Computed values

Formula & Symmetry & Case & Theory & Electronic heat capacity coefficient γ [mJ/(mol K²)] \\
\hline
WHfMo2S8 & No. 187 & - & PBEsol+DMFT & 2.14 \\
tetragonal Y$_2$CoCuC & P4/mmm & constrained to the Y$_2$CoPdC lattice & PBEsol+DMFT & 5.945 \\
tetragonal HfTiMoPt & P4mm & - & PBEsol+DMFT & 6.800 \\
hexagonal Ti$_2$AlO & P6$_3$/mmc & - & PBEsol+DMFT & 7.104 \\
tetragonal Ru$_3$Co$_3$Ni & I4mm & - & PBEsol+DMFT & 42.049 \\
orthorhombic PdSe$_2$ & Pnnm & - & PBEsol+DMFT & 4.521 \\
tetragonal Ti$_2$MoIr$_2$CoAl$_2$ & P-4m2 & - & PBEsol+DMFT & 22.496 \\
Sc4FeZn3 & P4/mmm & - & PBEsol+DMFT & 14.160 \\